First-principles data

Task: estimate the r2SCAN meta-GGA result for LuCr4Cu3O12 [Im-3] (remark: doubtful).
Answer: cell volume V (Z = 2) 377.9 Å³ and volume per atom 9.448 Å³

Task: estimate the r2SCAN+rVV10 result for Sr6As3O [Cmc21].
Answer: cell volume V 1303 Å³ and number of atoms in the cell 40